formula & theory & remark & total thermal conductivity at 100 K [W m⁻¹ K⁻¹] & total thermal conductivity at 150 K [W m⁻¹ K⁻¹] & total thermal conductivity at 200 K [W m⁻¹ K⁻¹] & total thermal conductivity at 250 K [W m⁻¹ K⁻¹] & total thermal conductivity at 400 K [W m⁻¹ K⁻¹] & total thermal conductivity at 500 K [W m⁻¹ K⁻¹] \\
\hline
amorphous Zr51Al28Si21 & DFT (r2SCAN) & a learned potential made the glass; this method failed its lab check & 1.48 & 2.10 & 2.69 & 3.27 & 5.06 & 6.26 \\